## Mg6S2Se3Te in Pm
PET-MAD-S 1.6 (machine-learned potential) results
unit cell volume: 314.1 Å³
number of atoms in the cell: 12

## NbRhSn in F-43m
r2SCAN results
unit cell volume: 234.4 Å³
number of formula units Z: 4

## magnesium cadmium telluride (MgCdTe2) in Pmc21
r2SCAN results
unit cell volume: 276.3 Å³
number of formula units Z: 2
volume per atom: 34.54 Å³

## hafnium titanium zirconium nitride (HfTi4ZrN6) in P4/mmm
PBEsol results
unit cell volume (12 atoms): 122.5 Å³

## B2AlAs3 in P3m1
LDA results
unit cell volume: 193.3 Å³
number of atoms in the cell: 12

## tantalum rhenium silicide (Ta2Re3Si) in P63/mmc
r2SCAN results
unit cell volume (Z = 2): 187.2 Å³

## gallium aluminum oxide (GaAlO3) in R-3
PBE results
unit cell volume (hexagonal axes, Z = 6): 280.8 Å³

## Cu2GaF6 in Pnnm
r²SCAN+U results
unit cell volume (Z = 2): 226.1 Å³